OsKOF₄ (space group C2/m, No. 12); r²SCAN; K/G: 1.47; longitudinal wave velocity: 3.81 km s⁻¹; sound velocity v_T (shear mode): 2.28 km s⁻¹; mean sound speed: 2.52 km s⁻¹; Debye temp.: 310 K; minimal lattice thermal conductivity (k_min): 0.79 W/(m·K)
ZrInBa₂S₅ (space group Cmc2₁, No. 36); r2SCAN+rVV10; K/G: 1.78; longitudinal wave velocity: 4.19 km s⁻¹; sound velocity v_T (shear mode): 2.37 km s⁻¹; mean sound speed: 2.64 km s⁻¹; Debye temp.: 267 K; minimal lattice thermal conductivity (k_min): 0.57 W/(m·K)
Sn₂In₂Se₅ (space group C2/m, No. 12); r2SCAN+rVV10; K/G: 3.57; longitudinal wave velocity: 2.58 km s⁻¹; sound velocity v_T (shear mode): 1.17 km s⁻¹; mean sound speed: 1.32 km s⁻¹; Debye temp.: 126 K; minimal lattice thermal conductivity (k_min): 0.28 W/(m·K)
NiCa₂F₆ (space group P4₂/mnm, No. 136); r2SCAN+U; K/G: 2.97; longitudinal wave velocity: 6.14 km s⁻¹; sound velocity v_T (shear mode): 2.96 km s⁻¹; mean sound speed: 3.32 km s⁻¹; Debye temp.: 409 K; minimal lattice thermal conductivity (k_min): 1.1 W/(m·K)
ScO₂ (space group C2/m, No. 12); r²SCAN; K/G: 2.01; longitudinal wave velocity: 8.87 km s⁻¹; sound velocity v_T (shear mode): 4.85 km s⁻¹; mean sound speed: 5.41 km s⁻¹; Debye temp.: 734 K; minimal lattice thermal conductivity (k_min): 2.1 W/(m·K)
YCrB₂O₆ (space group R3̄, No. 148); r2SCAN+U; K/G: 2.25; longitudinal wave velocity: 8.17 km s⁻¹; sound velocity v_T (shear mode): 4.31 km s⁻¹; mean sound speed: 4.82 km s⁻¹; Debye temp.: 662 K; minimal lattice thermal conductivity (k_min): 2.0 W/(m·K)
AgPtCa₆ (space group Amm2, No. 38); r²SCAN (remark: metallic, and in good metals electrons carry most of the heat); K/G: 2.15; longitudinal wave velocity: 3.52 km s⁻¹; sound velocity v_T (shear mode): 1.89 km s⁻¹; mean sound speed: 2.11 km s⁻¹; Debye temp.: 197 K; minimal lattice thermal conductivity (k_min): 0.40 W/(m·K)
Sn₃Gd₈O₈ (space group C2/m, No. 12); r²SCAN (remark: metallic, and in good metals electrons carry most of the heat); K/G: 2.01; longitudinal wave velocity: 4.42 km s⁻¹; sound velocity v_T (shear mode): 2.42 km s⁻¹; mean sound speed: 2.70 km s⁻¹; Debye temp.: 297 K; minimal lattice thermal conductivity (k_min): 0.71 W/(m·K)
Al₅Zn₃Ca₂ (space group Ibam, No. 72); r²SCAN (remark: metallic, and in good metals electrons carry most of the heat); K/G: 1.52; longitudinal wave velocity: 5.94 km s⁻¹; sound velocity v_T (shear mode): 3.52 km s⁻¹; mean sound speed: 3.90 km s⁻¹; Debye temp.: 431 K; minimal lattice thermal conductivity (k_min): 1.0 W/(m·K)
Mn₆Sr₁₂O₂₃ (space group P1̄, No. 2); r2SCAN+U; K/G: 1.65; longitudinal wave velocity: 6.53 km s⁻¹; sound velocity v_T (shear mode): 3.78 km s⁻¹; mean sound speed: 4.20 km s⁻¹; Debye temp.: 528 K; minimal lattice thermal conductivity (k_min): 1.4 W/(m·K)
Hg₂GeTe₄ (space group I4̄, No. 82); r2SCAN+rVV10; K/G: 2.04; longitudinal wave velocity: 2.76 km s⁻¹; sound velocity v_T (shear mode): 1.50 km s⁻¹; mean sound speed: 1.68 km s⁻¹; Debye temp.: 156 K; minimal lattice thermal conductivity (k_min): 0.31 W/(m·K)
Sr16Ti12O39 (space group P1); r2SCAN+U (remark: metallic, and in good metals electrons carry most of the heat); K/G: 1.70; longitudinal wave velocity: 7.27 km s⁻¹; sound velocity v_T (shear mode): 4.18 km s⁻¹; mean sound speed: 4.64 km s⁻¹; Debye temp.: 589 K; minimal lattice thermal conductivity (k_min): 1.6 W/(m·K)
MnCuTeS (space group R3m, No. 160); r²SCAN (remark: metallic, and in good metals electrons carry most of the heat); K/G: 5.48; longitudinal wave velocity: 3.83 km s⁻¹; sound velocity v_T (shear mode): 1.47 km s⁻¹; mean sound speed: 1.66 km s⁻¹; Debye temp.: 174 K; minimal lattice thermal conductivity (k_min): 0.46 W/(m·K)
Zn₃Pt₂Sr₃ (space group Cmcm, No. 63); r²SCAN (remark: metallic, and in good metals electrons carry most of the heat); K/G: 2.50; longitudinal wave velocity: 3.19 km s⁻¹; sound velocity v_T (shear mode): 1.63 km s⁻¹; mean sound speed: 1.83 km s⁻¹; Debye temp.: 187 K; minimal lattice thermal conductivity (k_min): 0.42 W/(m·K)
Y₂Ca₃Sb₃O₁₄ (space group C2/m, No. 12); r²SCAN (remark: metallic, and in good metals electrons carry most of the heat); K/G: 1.75; longitudinal wave velocity: 7.09 km s⁻¹; sound velocity v_T (shear mode): 4.04 km s⁻¹; mean sound speed: 4.49 km s⁻¹; Debye temp.: 567 K; minimal lattice thermal conductivity (k_min): 1.5 W/(m·K)
ZnPdEu (space group Pnma, No. 62); r²SCAN (remark: metallic, and in good metals electrons carry most of the heat); K/G: 3.02; longitudinal wave velocity: 3.40 km s⁻¹; sound velocity v_T (shear mode): 1.63 km s⁻¹; mean sound speed: 1.83 km s⁻¹; Debye temp.: 198 K; minimal lattice thermal conductivity (k_min): 0.49 W/(m·K)